## ScMoB$_3$ (space group No. 63)
DFT-r2SCAN results
convex hull distance ΔE$_{hull}$: 40 meV/atom
cohesive energy (E$_{coh}$): 6.40 eV/atom
total density of states (TDOS) at E$_F$: 0.18 per eV per atom
Sommerfeld constant without mass enhancement: 2.10 mJ/(mol K²)
density ρ: 5.79 g/cm^3

## TaPd (space group No. 123)
PBEsol+DMFT results
γ: 3.536 mJ/(mol K²)

## Ti2RhAu6 (space group C2/m)
DFT-r2SCAN results
convex hull distance ΔE$_{hull}$: 53 meV/atom
cohesive energy (E$_{coh}$): 4.27 eV/atom
total density of states (TDOS) at E$_F$: 0.47 per eV per atom
Sommerfeld constant without mass enhancement: 10.08 mJ/(mol K²)
density ρ: 15.38 g/cm^3
formation energy per atom including spin-orbit coupling: -0.365 eV/atom

## Mg$_9$InGa$_2$ (space group No. 123)
DFT-r2SCAN results
convex hull distance ΔE$_{hull}$: 31 meV/atom
cohesive energy (E$_{coh}$): 2.04 eV/atom
total density of states (TDOS) at E$_F$: 0.39 per eV per atom
Sommerfeld constant without mass enhancement: 11.2 mJ/(mol K²)
density ρ: 3.15 g/cm^3